crystal  space group  case  functional  remark  result
Al5P4Sb  I-4m2  -  r²SCAN  doubtful  me* 0.36 m0
Fe6Ge5  C2/m  at 300 K  r²SCAN  metallic, and in good metals electrons carry most of the heat; the lattice part leaves out scattering by electrons, so may be too high  κL 2.7 W/m·K; lattice thermal conductivity κ_pure of isotopically pure material 2.7 W/m·K; lattice thermal conductivity of a polycrystal with 100 nm grains 2.3 W/m·K; thermal diffusivity α (lattice only) 0.91 mm²/s; isochoric heat capacity Cv 2.93 MJ/(m³ K); heat-capacity-weighted anharmonic linewidth-to-frequency ratio in percent 2.2
PtGe2  -  thin (110)-oriented layer, thickness: approx. 11 Å  GGA-PBEsol  -  electronic DOS in a window of about ±0.2 eV centered on the Fermi energy 0.381 states/eV per atom
SrMgZn11  C2/m  -  r²SCAN  -  main component Vzz of the EFG tensor at Sr 2.09 ×10²¹ V/m²; Sr-site field-gradient asymmetry parameter 0.05; magnitude of e²qQ/h at the Sr site 15.4 MHz; Sr NQR frequency ν_NQR (highest line) 2.57 MHz; main component Vzz of the EFG tensor at Mg -0.54 ×10²¹ V/m²; Mg-site field-gradient asymmetry parameter 0.01
orthorhombic ZrSi2(010)/cubic IrAs3(100) interface  -  -  r2SCAN+rVV10  this method failed a lab check: work of separation  work of separation per unit area 2.41 J/m2
Cs3InP2  P-1  (1 1 0) facet, Cs termination above Cs and 2 Cs  r2SCAN+rVV10  -  surface energy γ 0.3 J/m2
BiTi8O7  Cmmm  dilute Al impurity  r²SCAN  it replaces Bi; with a chemical potential of -0.05 eV for the replaced atom  E_sol relative to the pure solute element -1.03 eV
AgTe2Se3  I4/mmm  -  r2SCAN+rVV10  -  plasma frequency 6.06 eV; square root of the mean-square Fermi velocity 8.44 ×10⁵ m/s; resistivity–mean free path product (ρλ) 14.7 ×10⁻¹⁶ Ω m²; minimum plasma energy ħω_p 2.53 eV; ωp,max 7.21 eV; electrical resistivity times electron mean free path (ρ·λ) for transport along the best axis 11.2 ×10⁻¹⁶ Ω m²